Simulation summary

r2SCAN meta-GGA predicts that MnFe5Ni4 (#123) has a density of states within about 0.4 eV of the Fermi energy of 0.578 states/eV per atom, a spin polarization near the Fermi level of -53.82 % and a largest local magnetic moment (spin contribution) of 3.523 μ_B. DFT (PBEsol) gives ordered TiTaSi0.25Ge0.75 (#38) (biaxial ε∥ = -2.4%, (100) plane) a density of states within about 0.4 eV of the Fermi energy of 0.582 states/eV per atom, a ΔE vs. the undeformed cell of 24.44 meV/atom and a mean in-plane stress σ∥ (positive = tensile) of -10.27 GPa. r2SCAN meta-GGA gives a neutral O interstitial in Sc5Bi4Te (I4/m) (30-atom cell) a density of states within about 0.4 eV of the Fermi energy of 0.237 states/eV per atom. DFT-LDA predicts that Mo3SnS6Se2 (#156) has a density of states within about 0.4 eV of the Fermi energy of 0.089 states/eV per atom. r2SCAN meta-GGA predicts that Ca2Ru2GaSi (#99) has a density of states within about 0.4 eV of the Fermi energy of 0.531 states/eV per atom and a highest zone-center phonon frequency of the computed cell of 376.7 cm⁻¹. r2SCAN meta-GGA predicts that neutral zirconium on the titanium site in ordered Hf0.25Zr0.5Ti0.25N (#119) (calculated in a cell of 32 atoms) has a density of states within about 0.4 eV of the Fermi energy of 0.364 states/eV per atom. r2SCAN meta-GGA gives La2NiSb (Pnma) a density of states within about 0.4 eV of the Fermi energy of 0.735 states/eV per atom. LDA+U predicts that La3CdO4 (#221) has a density of states within about 0.4 eV of the Fermi energy of 0.361 states/eV per atom. r²SCAN+SOC gives boron incorporated on the carbon sublattice (next to 3 Nb and 3 Ta) in VNb2TaC4 (#166) (substituted fraction x = 1/16) a density of states within about 0.4 eV of the Fermi energy of 0.381 states/eV per atom. PBEsol+D3(BJ) predicts that ordered MgTe0.25Se0.25S2.5 (#2) (P = 2 GPa) has a density of states within about 0.4 eV of the Fermi energy of 0.239 states/eV per atom. r2SCAN meta-GGA predicts that a neutral Bi interstitial in YRh2Bi2 (Pmmn) (30-atom cell) has a density of states within about 0.4 eV of the Fermi energy of 0.513 states/eV per atom. HSE12+SOC gives La12Sn3Al (#123) (at the lattice parameters of La12Zn3Al) a density of states within about 0.4 eV of the Fermi energy of 0.926 states/eV per atom. r2SCAN meta-GGA gives a neutral vacant nickel site (next to 4 Co, 4 Mn and 4 Ni) in Mn2Co3Ni3 (#99) (calculated in a cell of 32 atoms) a density of states within about 0.4 eV of the Fermi energy of 0.748 states/eV per atom, a spin polarization near the Fermi level of -51.02 %, a net magnetic moment of the simulation cell (spin only) of 58.13 μ_B and a largest local magnetic moment (spin contribution) of 3.684 μ_B. DFT (PBEsol) predicts that calcium incorporated on the barium sublattice in Ba2WInO6 (#225) (substituted fraction x = 1/8) (remark: doubtful: the average over energy may be far from the value at the Fermi level itself, and can even change the other way) has a density of states within about 0.4 eV of the Fermi energy of 0.558 states/eV per atom. r²SCAN+D3(BJ)-ATM predicts that neutral copper on the platinum site in PtAu2Cu3 (#12) (calculated in a cell of 36 atoms) has a density of states within about 0.4 eV of the Fermi energy of 0.273 states/eV per atom. r²SCAN+rVV10 predicts that 2H-TaS2 (P63/mmc) has a density of states within about 0.4 eV of the Fermi energy of 0.603 states/eV per atom and an energy relative to the Fmm2 phase of -3.22 meV/atom.